formula; space group; method; result
Y6CP2Te3; C2/m, no. 12; r²SCAN; resistivity times mean free path along worst axis 59.6 ×10⁻¹⁶ Ω m²
ScFeCo2Sb2; Pmn21; r²SCAN; "resistivity times mean free path along worst axis 166 ×10⁻¹⁶ Ω m²; spin polarisation of current 100 %"
CaCu2Al2; P4/nmm; r²SCAN; resistivity times mean free path along worst axis 20.3 ×10⁻¹⁶ Ω m²
Rh-Cu compound Rh3Cu5; R-3m, no. 166; r²SCAN; "resistivity times mean free path along worst axis 8.24 ×10⁻¹⁶ Ω m²; spin polarisation of current 2 %"
BaPt2GaGe; I4mm; r²SCAN; resistivity times mean free path along worst axis 23.9 ×10⁻¹⁶ Ω m²
La-Rh-Ga-Sn compound La2Rh4Ga3Sn; P-4m2, no. 115; r²SCAN; resistivity times mean free path along worst axis 37.3 ×10⁻¹⁶ Ω m²
Ca-Pt-In compound CaPtIn; Pnma, no. 62; r²SCAN; resistivity times mean free path along worst axis 24.5 ×10⁻¹⁶ Ω m²
Ca-Y-Rh-In compound CaYRh2In4; Amm2, no. 38; r²SCAN; resistivity times mean free path along worst axis 20.6 ×10⁻¹⁶ Ω m²
lanthanum rhodium iridium arsenide (La2RhIr3As4); P-4m2, no. 115; r²SCAN; "resistivity times mean free path along worst axis 38.6 ×10⁻¹⁶ Ω m²; spin polarisation of current 2 %"
V-W-Mn compound V5WMn6; Cmmm, no. 65; r²SCAN; "resistivity times mean free path along worst axis 11.9 ×10⁻¹⁶ Ω m²; spin polarisation of current 37 %"
Mg-Zr-Ir-Pt compound MgZrIrPt; I-4m2, no. 119; r²SCAN; resistivity times mean free path along worst axis 71.3 ×10⁻¹⁶ Ω m²
hafnium zinc arsenide (Hf2ZnAs); P21/m, no. 11; r²SCAN; resistivity times mean free path along worst axis 35.2 ×10⁻¹⁶ Ω m²